First-principles data

* TiW₄C₅ in P6̄m2: PBEsol+DMFT Sommerfeld coefficient γ 12.13 mJ/(mol K²)
* Ru₂SrGeAs in I4mm, +2% biaxial strain in the (001) plane: PBEsol+DMFT Sommerfeld coefficient γ 6.170 mJ/(mol K²)
* ordered Ga₀.₅Al₀.₅N in P3m1: r²SCAN S_vib(50 K) 0.6 J/(mol K), S_vib(100 K) 4.2 J/(mol K), S_vib(200 K) 14.8 J/(mol K), S_vib(298 K) 25.8 J/(mol K), S_vib(600 K) 53.2 J/(mol K), S_vib(1000 K) 76.8 J/(mol K)
* Be₂MgP₂ in P3̄m1: r²SCAN molar heat capacity at constant volume at 50 K 8.5 J/(mol K), molar heat capacity at constant volume at 100 K 36.5 J/(mol K), molar heat capacity at constant volume at 200 K 79.5 J/(mol K), molar heat capacity at constant volume at 298 K 99.5 J/(mol K), molar heat capacity at constant volume at 600 K 117.5 J/(mol K), molar heat capacity at constant volume at 1000 K 122.0 J/(mol K)